Computed values

formula & symmetry & method & result \\
\hline
rhombohedral CaIr(BO$_{3}$)$_{2}$ & R$\bar{3}$ & r2SCAN & heat capacity at constant volume (50 K) 18 J/(mol K); heat capacity at constant volume (100 K) 58 J/(mol K); heat capacity at constant volume (200 K) 118 J/(mol K); heat capacity at constant volume (298 K) 156 J/(mol K); heat capacity at constant volume (600 K) 212 J/(mol K); heat capacity at constant volume (1000 K) 234 J/(mol K) \\
MgAg6Ga & P4/mmm & r2SCAN & hull distance 21 meV/atom; atomisation energy per atom 2.77 eV/atom; electronic density of states at the Fermi level N(E$_{F}$) 0.26 per eV per atom; bare Sommerfeld coefficient 4.96 mJ/(mol K²); ρ 8.96 g/cm3 \\